{"compound": "Ir5FeTi4", "space_group": "P4/mmm, #123", "method": "r²SCAN", "main component V_zz of the EFG tensor at Fe [×10²¹ V/m²]": -6.09, "EFG asymmetry parameter η at the Fe site": 0.00}